[DFT-r2SCAN] Ca2H3I (P-3m1): electronic permittivity by r2SCAN = 4.79
[DFT-r2SCAN] Na2PtH4 (I4/mmm): electronic permittivity by r2SCAN = 3.32
[DFT-r2SCAN] thorium brannerite (ThTi2O6): electronic permittivity by r2SCAN = 5.03
[DFT-r2SCAN] Zn2InSbO6 (R3): electronic permittivity by r2SCAN = 4.30
[DFT-r2SCAN] Lu4Hf3O12 (P-1): electronic permittivity by r2SCAN = 4.15
[DFT-r2SCAN] SnOBr2 (C2/m): electronic permittivity by r2SCAN = 4.27
[DFT-r2SCAN] CuAu3S2 (C2/c): electronic permittivity by r2SCAN = 7.31
[DFT-r2SCAN] Rb2SnO2F2 (I4/mmm): electronic permittivity by r2SCAN = 2.84
[DFT-r2SCAN] tetragonal BaO2 (I4/mmm): electronic permittivity by r2SCAN = 3.38
[DFT-r2SCAN] CsIO2 (Amm2): electronic permittivity by r2SCAN = 3.64
[DFT-r2SCAN] CsNbN2 (I-42d): electronic permittivity by r2SCAN = 6.52
[DFT-r2SCAN] CsNaS (P4/nmm): electronic permittivity by r2SCAN = 3.60